SrPu₂O₈ (C2/m) / r2SCAN / conventional cell volume 375.5 Å³ / number of formula units Z 2 / volume per atom 17.07 Å³
Gd2S3-type yttria / r2SCAN / conventional cell volume (Z = 4) 256.0 Å³
calcium carbonate (CaCO₃) (R32) / r2SCAN / conventional cell volume (hexagonal axes) 186.4 Å³ / number of formula units Z 3 / volume per atom 12.43 Å³
rock salt yttrium mononitride / PBEsol / conventional cell volume 114.6 Å³ / number of atoms in the cell 8
La₂SiBr₂ (R-3m) / optB88-vdW / conventional cell volume (hexagonal axes, 15 atoms) 503.4 Å³ / volume per atom 33.56 Å³
IrTaNbO₇ (R3m) / r²SCAN+rVV10 / conventional cell volume (hexagonal axes, 30 atoms) 418.8 Å³
Zn₂SnS₄ (P-42m) / SOGGA11 / conventional cell volume 176.3 Å³ / number of formula units Z 1
In₅Ga₃N₈ (C222) / PBEsol / conventional cell volume 366.3 Å³ / number of formula units Z 2
Ca₂Ir₅Si₄ (Fmmm) / r2SCAN / conventional cell volume 759.9 Å³ / number of formula units Z 4
Hg₇Se₆Te (R3m) / PBEsol / conventional cell volume (hexagonal axes, 42 atoms) 1251 Å³
tetragonal SrSnO3 (I4/mcm) / PBE / conventional cell volume 274.3 Å³ / number of atoms in the cell 20
GaB₅P₆ (P3m1) / GFN1-xTB (tight binding) / conventional cell volume (12 atoms) 163.0 Å³